Within MACE-MPA-0 (machine-learned potential), trigonal Y2CN2O2 in P-3m1 is found to have a conventional cell volume (7 atoms) of 99.98 Å³. Within HSE06, orthorhombic FeCo2PtB2 in Fmm2 is found to have a unit cell volume (24 atoms) of 241.9 Å³. tetragonal Cu3MoAs2 in P-4m2 was studied in PET-OMat-S (machine-learned potential), where its unit cell volume equals 89.71 Å³ and its number of atoms in the cell equals 6. orthorhombic V6O13 in Fmmm was studied in r2SCAN, where its volume of the conventional unit cell equals 859.6 Å³ and its number of formula units Z equals 4. Within r2SCAN, tetragonal Ca4DyO5 in I4/m is found to have a cell volume of 273.8 Å³ and a number of atoms in the cell of 20. Within HSE06, orthorhombic In3AlAs2Sb2 in Cmm2 is found to have a cell volume of 482.0 Å³ and a number of atoms in the cell of 16. Within r2SCAN+D4, monoclinic BiF5 in C2/c is found to have a cell volume V (24 atoms) of 339.8 Å³ and a volume per atom of 14.16 Å³. Within r2SCAN, rhombohedral CoPdSi4 in R-3m is found to have a unit cell volume (hexagonal axes, 18 atoms) of 252.7 Å³. C8H5BrN4 in P21/c was studied in r2SCAN+rVV10, where its unit cell volume equals 784.8 Å³, its number of atoms in the cell equals 72 and its volume per atom equals 10.90 Å³. monoclinic Sc2(CN2)3 in C2/m was studied in r2SCAN, where its conventional cell volume equals 297.4 Å³ and its number of atoms in the cell equals 22. Within PBEsol, rhombohedral Pb4SnS5 in R-3m is found to have a conventional cell volume (hexagonal axes, Z = 3) of 758.5 Å³ and a volume per atom of 25.28 Å³. monoclinic Mg3ZnCd2Te6 in Cm was studied in r2SCAN, where its unit cell volume (Z = 2) equals 798.7 Å³ and its volume per atom equals 33.28 Å³. Within r2SCAN, ScMg6 in R-3m is found to have a unit cell volume (hexagonal axes) of 476.1 Å³ and a number of atoms in the cell of 21. K3NbO4 in P63mc was studied in r2SCAN, where its unit cell volume equals 347.0 Å³ and its number of formula units Z equals 2. Within PBEsol, orthorhombic Fe3Rh2PdNi6 in Pmm2 is found to have a unit cell volume of 139.6 Å³ and a number of atoms in the cell of 12. Within PET-MAD-S 1.6 (machine-learned potential), triclinic Ag2Zn2AlGaS6 in P1 is found to have a volume of the unit cell of 249.5 Å³, a number of formula units Z of 1 and a volume per atom of 20.79 Å³. cubic Ga4N3P in P-43m was studied in r2SCAN, where its unit cell volume (Z = 1) equals 106.9 Å³. Within HSE06+D3, rhombohedral DySbTe3 in R3m is found to have a conventional cell volume (hexagonal axes) of 463.1 Å³ and a number of formula units Z of 3. Within r2SCAN+rVV10, monoclinic CuF2·2H2O in C2/m is found to have a unit cell volume of 144.9 Å³ and a number of formula units Z of 2. Within r2SCAN, trigonal RbAu3S2 in P-3m1 is found to have a unit-cell volume (6 atoms) of 169.1 Å³ and a volume per atom of 28.19 Å³. Within MEAM (force field), cubic SiC7 in P-43m is found to have a unit cell volume of 47.56 Å³ and a number of atoms in the cell of 8. Within r2SCAN+rVV10, tetragonal K2InAlSe4 in I-4 is found to have a unit cell volume of 475.4 Å³ and a number of atoms in the cell of 16. Within r2SCAN+rVV10, tetragonal Cs2PbO2F2 in I4/mmm is found to have a conventional cell volume (14 atoms) of 277.2 Å³ and a volume per atom of 19.80 Å³. monoclinic Bi2Te3 in P21/m was studied in r2SCAN+rVV10, where its conventional cell volume (Z = 2) equals 366.7 Å³ and its volume per atom equals 36.67 Å³.